DFT results

formula  symmetry  functional  result
B6As5Sb  No. 8  GFN1-xTB (tight binding)  conventional cell volume 325.9 Å³; number of atoms in the cell 24; volume per atom 13.58 Å³
SO  P1  r2SCAN+rVV10  unit-cell volume 1276 Å³; number of atoms in the cell 64; volume per atom 19.94 Å³
SnZnSr  No. 194  PBEsol  cell volume V (6 atoms) 162.7 Å³
HgCdTe2  No. 156  r2SCAN+D3(BJ)  unit-cell volume 139.3 Å³; number of formula units Z 1; volume per atom 34.83 Å³
Fe2SeTe  P-6m2  PBE  conventional cell volume 70.42 Å³; number of atoms in the cell 4
Pt3Ba4O9  No. 1  HSE06  volume of the conventional unit cell 758.4 Å³; number of formula units Z 3
WTiN  No. 8  PBEsol  unit-cell volume (Z = 6) 213.4 Å³
Hg5S4Se  No. 82  r²SCAN  unit cell volume 534.1 Å³; number of formula units Z 2; volume per atom 26.70 Å³